Crystal; Symmetry; Method; Remark; Formation energy [eV atom⁻¹]; measured
Hf4Zn2Sn5; P2/m; r²SCAN+SOC; doubtful: it includes the strain energy of another functional's geometry; -0.2; -
HfSn2Se6; C2/m; DFT (LDA); doubtful: it includes the strain energy of another functional's geometry; -0.6; -
Ga3AlBP5; R3m; DFT-r2SCAN; -; -0.4; -
Ce2Zn6Ge3; P-62m; DFT-r2SCAN; -; -0.5; -
Hf3SiC2; P63/mmc; DFT-r2SCAN; -; -1.0; -
TiPtSe4; P2/m; vdW-DF-C09; doubtful: it includes the strain energy of another functional's geometry; -0.7; -
NbIrCu4; F-43m; DFT-HSE06; doubtful: it includes the strain energy of another functional's geometry; -0.1; -
K2Nb6P3S6; P-62m; DFT-r2SCAN; -; -1.2; -
Co3CuAl2; P4mm; DFT-HSE06; doubtful: it includes the strain energy of another functional's geometry; -0.2; -
LiCa2RuO6; P21/c; DFT-r2SCAN; -; -2.1; -
Pb3Se2Te; P31m; PET-OMAD-S (machine-learned potential); -; -0.3; -
CaZnAl3; I4mm; DFT-r2SCAN; -; -0.3; -
La3Ni4P4; Immm; DFT-r2SCAN; -; -1.2; -
Ca2YCu3; P4/mmm; MS-B86bl; -; -0.1; -
InGa3S2Se4; P1; r²SCAN+SOC; doubtful: it includes the strain energy of another functional's geometry; -0.7; -
HfMoS3Te; P3m1; DFT-HSE06; doubtful: it includes the strain energy of another functional's geometry; -1.0; -
FeB-type MnB; Pnma; PBE0; -; -0.1; formation enthalpy = -75.3 kJ/mol (298 K)
Hf3ZrRu2; P4/mmm; DFT-r2SCAN; -; -0.5; -
RaRh4O8; R-3m; DFT-r2SCAN; -; -1.3; -
HfTiN; Pmn21; DFT-r2SCAN; -; -1.4; -
TiNbCo; Cmcm; DFT-r2SCAN; -; -0.2; -
Mg2GaAl3O8; R3m; DFT-PBEsol; -; -2.9; -
Au2CuAl; I-4m2; DFT-r2SCAN; -; -0.2; -
HfPt6Cu; P4/mmm; DFT-r2SCAN; -; -0.7; -
Ga3N2; Cmc21; DFT-r2SCAN; -; -0.5; -
SrCa3Pt2Pd; R3m; SOGGA11; -; -0.6; -
Sc6YBiO12; R-3; rVV10; doubtful: it includes the strain energy of another functional's geometry; -3.3; -
C16H10F4I2N6O2; P-1; r²SCAN+rVV10; -; -0.3; -
As2Te2O9; Cc; DFT-r2SCAN; -; -1.2; -
RhCuF6; Cm; DFT-r2SCAN; doubtful: it includes the strain energy of another functional's geometry; -1.7; -
ScGaF6; R-3; RPA@r²SCAN; -; -3.5; -
PbO; Pmn21; r²SCAN+rVV10; -; -1.2; PbO (phase not stated): formation enthalpy = -217.32 kJ/mol, or -1.1262 eV/atom (298.15 K)